DFT results

tetragonal Na₃MoO₄Cl in P4/nmm; vdW-DF-cx; unit cell volume: 304.6 Å³; number of atoms in the cell: 18; volume per atom: 16.92 Å³
orthorhombic Fe₆Pd₅Au in Immm; r²SCAN; unit cell volume (Z = 2): 333.4 Å³
orthorhombic Cs₂Cr₂Br₅Cl in Cmmm; r2SCAN+U+rVV10; unit cell volume (20 atoms): 594.0 Å³
CoGaAl2 in Cmcm; r2SCAN+rVV10; unit cell volume: 218.9 Å³; number of atoms in the cell: 16
hexagonal Pa₃RuPt₂P₃ in P6̄m2; PBEsol; unit cell volume: 163.0 Å³; number of formula units Z: 1
CsCl-type MgLi; optB88-vdW; unit cell volume: 40.39 Å³; number of atoms in the cell: 2
tetragonal NbN in I4₁md; r²SCAN; unit cell volume: 86.94 Å³; number of atoms in the cell: 8
tetragonal LaNi₄B₄ in P4₂/n; r²SCAN; unit cell volume: 196.4 Å³; number of atoms in the cell: 18